Computed values

- Pd5Au2Sn (I4/mmm): r²SCAN principal EFG component Vzz at the Sn site -3.95 ×10²¹ V/m², asymmetry parameter of the electric field gradient at Sn 0.00